Task: estimate the r2SCAN meta-GGA result for CsTi4Ge4Te4 (Cmmm).
Answer: unit cell volume (26 atoms) 675.2 Å³

Q: What does r²SCAN+D3(BJ) give for TaTe4I (P-1)?
A: The conventional cell volume is 388.4 Å³, the number of atoms in the cell is 12 and the volume per atom is 32.37 Å³.

Q: What does HSE06 hybrid DFT give for YSc2AlC (P4/mmm)?
A: The unit-cell volume is 99.34 Å³ and the number of formula units Z is 1.

Task: estimate the r2SCAN meta-GGA result for hexagonal barium titanium sulfide (P6_3/mmc).
Answer: unit-cell volume (10 atoms) 232.6 Å³